compound	symmetry	system	method	remark	result
rhombohedral HgIn4SnS8	R3m	-	r2SCAN	-	volume per atom 24.2 A^3/atom
Ca3Pd4As4	Immm	neutral As vacancy, site 4i at 0 0 0.45, As-rich	r2SCAN	-	unrelaxed defect formation energy 2.35 eV; change in net magnetic moment 0.0 Bohr magnetons
CsCl-type RhGa	-	-	r2SCAN + SOC	The undoped crystal's own electrons and holes change the coefficient by 10 μV/K or more up to 10²¹ per cm³ at 300 K, up to 10²¹ at 600 K and up to 10²¹ at 900 K, and the second set's often at heavier doping and lower temperature too. Those values, of which some even have their sign reversed, hang on the overlap, and on giving electrons and holes the same relaxation time. HSE06 gives these bands no gap	300 K intrinsic carrier concentration 4.7e+21 cm⁻³; 600 K intrinsic carrier concentration 4.7e+21 cm⁻³; 900 K intrinsic carrier concentration 4.9e+21 cm⁻³
K2NaH2F	Cm	-2.4% biaxial strain in the (001) plane	PBEsol	-	softest optical mode frequency at q = 0 (negative if unstable) 57.01 1/cm; relative permittivity εr (electronic contribution, averaged over directions) 2.649; n_avg (long-wavelength limit, mean over directions) 1.628
monoclinic PdPtAl2	P21	-	r2SCAN	-	volume-normalized absorption cross section of a small nanosphere in water (400–700 nm) 14 μm²/μm³; volume-normalized absorption cross section of a small nanosphere in water (700–1350 nm) 3.8 μm²/μm³
TiAlN2(001) [rock salt (100)] deposited on InF3(01-12)	-	-	r2SCAN+rVV10 with HSE06 band edges	this method failed a lab check: a barrier's change between two metals on one substrate	n-type Schottky barrier height -0.08 eV; p-type Schottky barrier height 6.51 eV
GaSb0.5625As0.4375–Al0.6875In0.3125As heterointerface, coherently strained to (001)-oriented In0.3125Ga0.6875As	-	-	HSE06 + SOC	-	conduction band offset ΔEc (positive if lower in the first layer) 0.215 eV; valence band offset ΔEv (positive if lower in the second layer) 0.922 eV; calculated Eg(first layer) 0.752 eV; calculated Eg(second layer) 1.89 eV
beta-tin tetraborate	-	conduction-band electrons	r2SCAN + SOC	-	S (900 K, doping 1e+18 cm⁻³) -590 μV/K; S (900 K, doping 1e+19 cm⁻³) -393 μV/K; S (900 K, doping 1e+20 cm⁻³) -204 μV/K; S (900 K, doping 1e+21 cm⁻³) -56 μV/K
monoclinic TlSbP2S6	P21	300 K	r2SCAN+rVV10	-	third- to second-order force ratio F3/F2 in percent at classical thermal displacements 16; percent 4-phonon contribution to τ⁻¹ of heat-carrying phonons 14; 100 × κC/(κP + κC) 21
hexagonal AgNbS2	P63/mmc	-	r2SCAN	-	average Bader charge of Ag 0.32 e; average Bader charge of Nb 1.54 e; average Bader charge of S -0.93 e
hexagonal Mg6RhIn2	P-62m	-	r2SCAN	-	average Bader charge of Mg 1.43 e; average Bader charge of Rh -4.09 e; average Bader charge of In -2.25 e
stibioclaudetite (SbAsO3)	-	hole self-trapping	r2SCAN+rVV10	-	trapping energy 0.41 eV; height of the level above the top of the valence band 1.38 eV; structural distortion energy ΔE_dist 0.97 eV; hopping energy barrier E_hop 0.20 eV
Sr2CrHfO6	I4/m	-	r2SCAN+U	-	11 component of the elastic stiffness tensor in Voigt notation 307 GPa; 12 component of the elastic stiffness tensor in Voigt notation 107 GPa; 13 component of the elastic stiffness tensor in Voigt notation 108 GPa; 33 component of the elastic stiffness tensor in Voigt notation 337 GPa; 44 component of the elastic stiffness tensor in Voigt notation 92.4 GPa; 66 component of the elastic stiffness tensor in Voigt notation 129 GPa
MnNi4Pt	Cmmm	-	r2SCAN	-	magnitude of the spin contribution to the manganese magnetic moment in the presence of SOC 3.72 Bohr magnetons; magnitude of the spin contribution to the nickel magnetic moment in the presence of SOC 0.84 Bohr magnetons; magnitude of the spin contribution to the platinum magnetic moment in the presence of SOC 0.33 Bohr magnetons; total spin magnetic moment with spin-orbit coupling 7.11 μB per formula unit
bilayer nickelate La326	-	(001)-plane biaxial strain: -1.2%	r2SCAN	-	density of states within about 0.4 eV of the Fermi energy 0.180 states/eV per atom; strain-induced change in total energy 4.787 meV atom⁻¹; mean biaxial stress (tension positive) -4.495 GPa
SrZn2Sb2	P-3m1	+2.4% uniaxial strain along [1-100], other dimensions held	r2SCAN	-	mean nearest-neighbour (NN) spacing 2.851 angstrom; minimum distance from Zn to its nearest neighbors 2.722 angstrom; longest Zn–neighbour distance in the first coordination sphere 2.798 angstrom
Rb5NaO2Te	P4/mmm	-	LDA	-	me* 0.33 m₀
tetragonal ZrAgGe2	P4/nmm	-	PBEsol	-	elastic modulus C44 74.02 GPa; νH 0.262; polycrystalline longitudinal elastic wave velocity vl 5.124 km s⁻¹; vt (polycrystal) 2.910 km s⁻¹; elastic Debye temperature θD 370.7 K
tetragonal ScIn5N6	P-4m2	-	r2SCAN50	-	calculated minimum direct band gap 3.654 eV
Ba2SrV2O8	R3m	-	r2SCAN	-	11 component of the elastic stiffness tensor in Voigt notation 114 GPa; 12 component of the elastic stiffness tensor in Voigt notation 57.1 GPa; 13 component of the elastic stiffness tensor in Voigt notation 58.6 GPa; 33 component of the elastic stiffness tensor in Voigt notation 177 GPa; 44 component of the elastic stiffness tensor in Voigt notation 28.4 GPa; 14 component of the elastic stiffness tensor in Voigt notation -1.9 GPa
orthorhombic Ti3GeO8	C222	vacancy on the titanium sublattice (V_Ti), Wyck. 4k, x/a = 0.25, y/b = 0.25, z/c = 0.75	HSE06	-	charge-state transition level (+1/0) referenced to the VBM 1.35 eV; charge-state transition level (+1/0) under the CBM 2.61 eV; charge-state transition level (0/-4) referenced to the VBM 1.90 eV; charge-state transition level (0/-4) under the CBM 2.06 eV
VMn4Mo5	P4/mmm	-	PET-OMat-S (machine-learned potential)	-	volume per atom 13.6 A^3/atom
Cs6NbP4	P63mc	-	r2SCAN+rVV10	-	niobium 4d density of states at the Fermi energy per eV per niobium atom 0.030; phosphorus 3p density of states at the Fermi energy per eV per phosphorus atom 1.63
Pna21 MgGeN2(010) on Fm-3m Na2Te(110)	-	-	r2SCAN+rVV10 with HSE06 band edges	-	valence band offset ΔEv (positive if lower in the substrate) -1.30 eV; conduction band offset ΔEc (positive if lower in the substrate) 0.15 eV